| Formula | Symmetry | Functional | Remark | Result |
|---|---|---|---|---|
| a-Sb-Ge-Se (32 at.% Ge and 30 at.% Se, balance Sb) | - | r²SCAN with HSE06's shift | a learned potential made the glass; this method failed a lab check: Tauc gap, between like materials | calculated Tauc gap 0.288 eV |
| VRu2Ir | Amm2 | r2SCAN meta-GGA | - | ρλ along the worst axis 11.9 ×10⁻¹⁶ Ω m²; transport spin polarization 19 % |
| bcc tellurium hexafluoride | - | HSE06+BSE | - | binding energy of the lowest zero-momentum exciton 4.496 eV; energy of the first bright exciton 4.212 eV; refractive index at 589 nm including excitonic effects 1.423 |
| In5 Nb1 Ru6 | Cmmm | r2SCAN meta-GGA | - | In 5p orbital occupancy per atom 2.0; indium 5p band centre (filled states only, Fermi level at zero) -3.47 eV |